formula & symmetry & method & average volume per atom [Å^3/atom] \\
\hline
potassium cerium cobalt oxide (K2CeCoO4) & I-4, no. 82 & r2SCAN+U & 17 \\